DFT results

| Formula | Symmetry | Theory | Result |
|---|---|---|---|
| hexagonal CsRbNaBi | #186 | r2SCAN+rVV10 | mean atoms-in-molecules (AIM) charge on Cs 0.60 e; mean atoms-in-molecules (AIM) charge on Rb 0.68 e; mean atoms-in-molecules (AIM) charge on Na 0.74 e; mean atoms-in-molecules (AIM) charge on Bi -2.02 e |
| monoclinic Rb₂UPuS₄ | #10 | r2SCAN+rVV10 | mean atoms-in-molecules (AIM) charge on Rb 0.79 e; mean atoms-in-molecules (AIM) charge on U 1.97 e; mean atoms-in-molecules (AIM) charge on Pu 1.76 e; mean atoms-in-molecules (AIM) charge on S -1.33 e |